First-principles data

| Crystal | Space group | Method | Remark | Result |
|---|---|---|---|---|
| Cd4Au4In3Sn | P-43m, no. 215 | PET-OMat-S (machine-learned potential) | - | cell volume V 289.9 Å³; number of atoms in the cell 12 |
| Ta3NbN5 | Cm, no. 8 | MACE-MPA-0 (machine-learned potential) | - | cell volume 204.8 Å³; number of formula units Z 2 |
| BaNiS2 | P4/nmm | r²SCAN+rVV10 | - | cell volume 175.1 Å³; number of formula units Z 2 |
| GdFe5 | P6/mmm, no. 191 | PBEsol | - | unit cell volume (6 atoms) 81.22 Å³ |
| La2ScMgO | P4/mmm | r2SCAN | - | cell volume V 121.9 Å³; number of formula units Z 1; volume per atom 24.37 Å³ |
| Zr3MoSi2 | Fmm2, no. 42 | r2SCAN | - | cell volume (24 atoms) 428.0 Å³; volume per atom 17.84 Å³ |
| Ag2Te3 | R-3m, no. 166 | rVV10 | - | unit-cell volume (hexagonal axes, 15 atoms) 406.2 Å³ |
| NbAl5 | R-3c, no. 167 | PET-OMat-S (machine-learned potential) | - | unit cell volume (hexagonal axes, 36 atoms) 589.2 Å³; volume per atom 16.37 Å³ |
| SbNbH8 | Cmmm, no. 65 | optB88-vdW | - | unit-cell volume (20 atoms) 205.1 Å³; volume per atom 10.25 Å³ |
| La3ScH4I8 | Imm2 | rVV10 | - | unit cell volume 918.7 Å³; number of atoms in the cell 32 |
| BaSr2Mg3O6 | C2, no. 5 | PBEsol | - | unit-cell volume 376.2 Å³; number of atoms in the cell 24 |
| t-elemental selenium | - | PET-MAD-S 1.6+D3(BJ) (machine-learned potential) | doubtful: it relaxed to a cell whose proportions differ from the given one's by over 8% | cell volume V 82.72 Å³; number of atoms in the cell 3; volume per atom 27.57 Å³ |
| NbMoSi4 | Cmmm, no. 65 | PET-MAD-S 1.6 (machine-learned potential) | - | volume of the unit cell 166.4 Å³; number of formula units Z 2 |
| LiCaBN2 | I-4m2, no. 119 | HSE06 | - | volume of the unit cell 161.3 Å³; number of formula units Z 2 |
| CaSrF4 | R-3m | PET-MAD-S 1.6 (machine-learned potential) | - | unit cell volume (hexagonal axes) 267.5 Å³; number of atoms in the cell 18 |
| TcAl6 | Cmcm | LDA | - | cell volume V (Z = 4) 435.4 Å³ |